Task: estimate the HSE06 hybrid DFT result for orthorhombic PbDy2S4 (Pnma).
Answer: mass density 6.34 g cm⁻³ and E$_{hull}$ (compound itself excluded from the hull) 8 meV/atom

Q: What does r2SCAN meta-GGA give for LaNiIrSnP (P4/nmm)?
A: The orbital-resolved DOS at E$_F$ for P 3p (eV⁻¹ per P atom) is 0.21.

Q: What does r2SCAN+SOC give for holes in Ge5Te4Se (C2/m) (remark: The undoped crystal's own electrons and holes change the coefficient by 10 μV/K or more up to 10¹⁸ per cm³ at 300 K, up to 10¹⁹ at 600 K and up to 10²⁰ at 900 K, and the second set's often at heavier doping and lower temperature too. Those values hang on the gap, and on giving electrons and holes the same relaxation time. r2SCAN usually makes a gap too narrow. HSE06 gives these bands a gap of 0.28 eV)?
A: The Seebeck coefficient at 900 K and a carrier concentration of 1e+18 cm⁻³ is 57 uV/K, the Seebeck coefficient at 900 K and a carrier concentration of 1e+19 cm⁻³ is 88 uV/K, the Seebeck coefficient at 900 K and a carrier concentration of 1e+20 cm⁻³ is 173 uV/K and the Seebeck coefficient at 900 K and a carrier concentration of 1e+21 cm⁻³ is 95 uV/K.

Q: What does r2SCAN meta-GGA give for orthorhombic platinum hafnium oxide (Pt$_2$HfO$_6$) (No. 31)?
A: The net spin moment is 0.00 Bohr magnetons per atom.